Computed values

Calculations on Bi₂CdRhO₆ (R3, no. 146) with DFT (r2SCAN) yield a states at the Fermi level per eV per atom of its element (Bi 6s) of 0.049, a states at the Fermi level per eV per atom of its element (Bi 6p) of 0.036, a states at the Fermi level per eV per atom of its element (Cd 4d) of 0.009, a states at the Fermi level per eV per atom of its element (Rh 4d) of 0.66 and a states at the Fermi level per eV per atom of its element (O 2p) of 0.13.
Calculations on a fluorine-on-oxygen substitution in huntite-type HoAl₃(BO₃)₄ (Wyckoff position 9e (0.85, 0, 0.5), at the chemical potential limit most favorable to the defect) with r²SCAN with HSE06 band edges yield a formation energy with Fermi level at valence band top (charge +1) of -2.73 eV, a formation energy with Fermi level at valence band top (charge 0) of 2.99 eV and a formation energy with Fermi level at valence band top (charge -1) of 8.72 eV.
With r²SCAN+rVV10, we obtain for the R3̄ Pd₂₀Te₇(011̄2)/Fd3̄m germanium(100) interface (remark: this method failed a lab check: work of separation) a work of separation of 1.97 J/m².
With DFT (r2SCAN), we obtain for Mg₂Ni₃Ga (P6₃/mmc, no. 194) a formation energy of -0.33 eV/atom.
Calculations on Y12Si5S28 (P1) with DFT (r2SCAN) yield a nearest neighbours (Si–S) of 2.10 Å and a nearest neighbours (Y–S) of 2.66 Å.
Calculations on n-type carriers in ScIn(BO₃)₂ (R3̄, no. 148) with r²SCAN + SOC yield a Seebeck coefficient at 600 K (doping 1e+18 per cm³) of -656 μV/K, a Seebeck coefficient at 600 K (doping 1e+19 per cm³) of -460 μV/K, a Seebeck coefficient at 600 K (doping 1e+20 per cm³) of -282 μV/K and a Seebeck coefficient at 600 K (doping 1e+21 per cm³) of -160 μV/K.
With MN12-L, we obtain for β-SeO2 (Pmc21) (-1.6% biaxial strain in the (001) plane) a calculated band gap of 4.71 eV.
With PBEsol+DMFT at 600 K with a fixed double counting, we obtain for L12-ordered Fe₃Pt a magnetic ions' share of the states at the poorer edge of the gap by DMFT, taken as 0 if there is no gap or a wide band sets it of 0.00 % and a mean lasting moment of the Fe atoms by DMFT of 2.24 μB.